Task: estimate the r2SCAN result for Cr1 O8 S1 Ti1 [#1].
Answer: energy above hull 26 meV/atom, cohesive energy 5.07 eV/atom and density 2.66 g/cm³

Q: What does r2SCAN give for ordered Mg$_{0.5}$Zn$_{2.5}$Au [#71]?
A: The mean Bader basin volume (Mg) is 6.8 Å³, the mean Bader basin volume (Au) is 26.0 Å³ and the mean Bader basin volume (Zn) is 15.5 Å³.

Task: estimate the r²SCAN+D3(BJ) result for MgCu2F12 [P-4m2].
Answer: hole mass (harmonic mean over directions) 1.948 m_e

Task: estimate the r²SCAN+rVV10 result for Br2 F2 Os1 [#65].
Answer: mean spins with what they induce (Os) 2 μB

Task: estimate the PBEsol result for Ag5 F8 La1 [#119].
Answer: elastic constant C33 143.0 GPa, elastic constant C44 6.96 GPa, Poisson's ratio (Hill average) 0.436, longitudinal speed of sound in a polycrystal 3.619 km/s, transverse speed of sound in a polycrystal 1.223 km/s and elastic Debye temperature 167.9 K

Task: estimate the r2SCAN result for Ce2EuS2F4 [I4/mmm].
Answer: states at the Fermi level 0.82 per eV per atom

Task: estimate the r2SCAN result for Co1 Mo1 P2 [#194].
Answer: superconducting temperature at other mu star (0.10) 2.3 K and superconducting temperature at other mu star (0.16) 0.61 K

Q: What does r2SCAN give for the Zn$_{Pt}$ defect (site 4 of 5) in Cu3 Pt5 [#1] (1 in every 15 substituted)?
A: The density of states within about 0.4 eV of the Fermi level is 0.742 states/eV per atom.

Q: What does r²SCAN+rVV10 give for Pu2 Rb2 Se6 Zr1 [#12]?
A: The hole mass (along a) is 0.28 m_e, the hole mass (along b) is 0.86 m_e and the hole mass (normal to the ab plane) is 25 m_e.

Task: estimate the r2SCAN result for CuPdO2 [Pmna].
Answer: shear modulus 41.4 GPa, Young's modulus 115 GPa, Poisson ratio 0.39, density 7.25 g/cm³, hydrostatic bulk modulus 166 GPa and universal anisotropy index 2.7

Q: What does r2SCAN give for Al4 La1 Ta2 [#139]?
A: The field gradient Vzz (La) is 4.41 ×10²¹ V/m², the field gradient's asymmetry (La) is 0.00, the quadrupole coupling size (La) is 22.0 MHz, the highest NQR line (La) is 4.71 MHz, the field gradient Vzz (Ta) is -22.3 ×10²¹ V/m² and the field gradient's asymmetry (Ta) is 0.00.

Task: estimate the r²SCAN+U result for Rb3Mn4F12 [Im-3m].
Answer: volume 15.1 Å³/atom

Q: What does HSE06 give for the F$_{O}$–Mo$_{In}$ complex in c-In$_{2}$O$_{3}$?
A: The net spin moment (charge +4) is 0 μB, the net spin moment (charge +3) is 1 μB and the net spin moment (charge +2) is 2 μB.

Task: estimate the r2SCAN result for double perovskite Sr$_{2}$ScTaO$_{6}$ [#14] (at T = 600 K).
Answer: cubic forces at classical thermal displacements percent of harmonic 20, four phonon percent of heat carrying phonons scattering 19 and tunnelling percent of conductivity 38

Q: What does r2SCAN give for Y3ONSe2 [C2/m]?
A: The formation energy is -2.58 eV/atom.

Task: estimate the r2SCAN result for an In/CdS (10-10) Schottky contact.
Answer: interface energy -0.11 J/m²